Computed values

1. Ca3Zn4Si4 (space group Immm, No. 71): r²SCAN Re εr at 633 nm wavelength 10, imaginary dielectric function ε2(633 nm) 14
2. amorphous Si0.66B0.27Ba0.07O1.33N0.31: r2SCAN+rVV10 (remark: a learned potential made the glass) harmonic cV at 100 K 0.241 J/(g K), harmonic cV at 150 K 0.372 J/(g K), harmonic cV at 200 K 0.486 J/(g K), harmonic cV at 250 K 0.584 J/(g K), harmonic cV at 300 K 0.668 J/(g K), harmonic cV at 400 K 0.798 J/(g K)
3. Ti4CrBi2 (space group I4/mcm): r²SCAN shear modulus μ 48.9 GPa, elastic modulus (E) 119 GPa, Poisson's ratio (μ) 0.22, D_calc 7.77 g/cm3, modulus of hydrostatic compression 71.5 GPa, AU 0.11
4. Ruddlesden-Popper Ba3Zr2S7 (space group I4/mmm, No. 139): r2SCAN+rVV10 electron occupation of the 5p subshell per barium atom 6.0, mean energy of the filled barium 5p states measured from the valence band edge -12.49 eV, electron occupation of the 4d subshell per zirconium atom 2.7, electron occupation of the 3p subshell per sulfur atom 5.0, mean energy of the filled sulfur 3p states measured from the valence band edge -2.06 eV
5. Ba5Pt2In (space group I4/mcm, No. 140): r²SCAN E_form -0.7 eV atom⁻¹
6. Rb2TeO2F4 (space group I4/m, No. 87), uniaxial strain ∥ [100]: -0.75%: evGW@r2SCAN calculated direct band gap 8.528 eV, median optical transition energy E_med 18.82 eV
7. HfNi5Si (space group P4/mmm): r²SCAN Re εr at 633 nm wavelength 1.1, imaginary dielectric function ε2(633 nm) 36
8. tetragonal TiAlN2(001) [rock salt (100)]/cubic LaZn(100) stack: r2SCAN+rVV10 interfacial work of separation 2.15 J/m², minimum interfacial distance 2.01 Å, ΔΦ (TiAlN2 relative to LaZn) -2.42 eV
9. Na2Ca2N (space group P-3m1, No. 164): r2SCAN+rVV10 E_form -0.6 eV atom⁻¹
10. VP4 (vanadium tetraphosphide), (001) slab, thickness ≈ 8 Å, Sb substituted for the outermost P: GGA-PBEsol average nearest-neighbor distance 2.252 Å, vertical distance between the top and bottom atoms 7.599 Å, minimum distance d_min from a substitution site to any atom in the rest of the slab 2.527 Å
11. AgAuIn2Se4 (space group I-4, No. 82): PET-OMat-S (machine-learned potential) atomic volume 29 Å3/atom
12. URuSb (space group P-62m, No. 189): r²SCAN E_form -0.5 eV atom⁻¹